Task: estimate the PBEsol+DMFT result for Ru6CoIr (Pm-3).
Answer: Sommerfeld parameter γ 29.816 mJ/(mol K²)

Task: estimate the PBEsol+DMFT result for NbTiMoS6 (P3m1).
Answer: Sommerfeld parameter γ 7.173 mJ/(mol K²)